## C₂ZnN₂ in I4̄2d
HSE06+D3 results
unit cell volume (Z = 8): 839.5 Å³
volume per atom: 20.99 Å³